Calculated properties

Q: What does r²SCAN give for chalcopyrite As2MgSn in #122?
A: The unit-cell volume (16 atoms) is 442.4 Å³.

Q: What does HSE give for As3O8Tl in #15?
A: The unit cell volume is 700.8 Å³ and the number of atoms in the cell is 48.

Task: estimate the PET-OMat-S (machine-learned potential) result for S4Se2Sn3Te2Ti in #8.
Answer: cell volume 657.5 Å³ and number of atoms in the cell 24

Q: What does GGA-PBEsol give for AlIn2 in #140?
A: The unit cell volume (12 atoms) is 276.3 Å³.

Task: estimate the r²SCAN result for B4BaBeO8 in #186.
Answer: volume of the unit cell (Z = 2) 266.6 Å³

Task: estimate the r²SCAN result for As2Ir2Sr in #154.
Answer: unit cell volume 310.7 Å³ and number of atoms in the cell 15

Q: What does GGA-PBEsol give for Mg5O6Zn in #12?
A: The unit-cell volume is 225.6 Å³ and the number of formula units Z is 2.

Task: estimate the r2SCAN+rVV10 result for InSSb in #8.
Answer: volume of the unit cell (Z = 4) 333.0 Å³

Q: What does r²SCAN give for Li2AgPtCl8 in P-1?
A: The cell volume V is 283.6 Å³, the number of atoms in the cell is 12 and the volume per atom is 23.63 Å³.

Task: estimate the r2SCAN+rVV10 result for Ca2Ge5Se8Sn in #65.
Answer: unit cell volume 755.8 Å³, number of formula units Z 2 and volume per atom 23.62 Å³

Q: What does rev-vdW-DF2 give for ReSe4V in #187?
A: The cell volume V (6 atoms) is 119.1 Å³ and the volume per atom is 19.84 Å³.

Q: What does DFT-LDA give for CdCuO2 in P4/mmm?
A: The volume of the conventional unit cell (4 atoms) is 43.93 Å³.

Task: estimate the GGA-PBEsol result for BeSTe3Zn3 in #160.
Answer: conventional cell volume (hexagonal axes) 577.2 Å³ and number of formula units Z 3

Q: What does DFT-LDA give for ordered HgS0.5Se0.5 in #156?
A: The unit cell volume (8 atoms) is 211.8 Å³ and the volume per atom is 26.48 Å³.

Q: What does PET-OMAD-S+D3(BJ) (machine-learned potential) give for Sr2ZrTiO6 in Amm2?
A: The cell volume V (20 atoms) is 256.7 Å³ and the volume per atom is 12.83 Å³.

Task: estimate the GGA-PBEsol result for GeNiZr4 in #97.
Answer: cell volume (Z = 2) 223.4 Å³ and volume per atom 18.61 Å³

Q: What does r2SCAN+U give for Ba2Fe2O5 in #123?
A: The cell volume V is 129.1 Å³ and the number of formula units Z is 1.

Q: What does GGA-PBEsol give for Mg4P2PbSb2 in #123?
A: The conventional cell volume is 237.5 Å³ and the number of formula units Z is 1.

Task: estimate the r²SCAN result for Nb4O11 in #1.
Answer: conventional cell volume (Z = 1) 175.7 Å³

Q: What does GGA-PBEsol give for ZrPd2Au in I4/mmm?
A: The unit cell volume (8 atoms) is 130.6 Å³ and the volume per atom is 16.32 Å³.

Q: What does r2SCAN+rVV10 give for AlTe3Y in #40?
A: The volume of the unit cell (Z = 4) is 722.6 Å³.

Q: What does HISS give for B2 CuPd in #221?
A: The unit-cell volume (Z = 1) is 27.03 Å³ and the volume per atom is 13.51 Å³.

Task: estimate the HSE result for low-temperature orthorhombic NaCN in Pmmn.
Answer: unit cell volume (6 atoms) 97.16 Å³ and volume per atom 16.19 Å³

Q: What does MACE-MPA-0+D3(BJ) (machine-learned potential) give for LiNaNb2O6 in #146?
A: The cell volume (hexagonal axes) is 348.2 Å³, the number of formula units Z is 3 and the volume per atom is 11.61 Å³.